Cs2Rb2RuO4 (C2/m); DFT-r2SCAN; Rb NQCC (absolute value) 25.1 MHz; maximum rubidium nuclear quadrupole resonance (NQR) frequency 14.2 MHz; principal component of the electric field gradient at the ruthenium site 0.78 ×10²¹ V/m²; EFG asymmetry (Ru) 0.32; Ru NQCC (absolute value) 8.63 MHz; maximum ruthenium nuclear quadrupole resonance (NQR) frequency 2.54 MHz
coesite (SiO2) (C2/c); DFT-r2SCAN; static dielectric constant ε_0 5.1; vs lab value: SiO2 (amorphous): static permittivity 3.9 (298 K)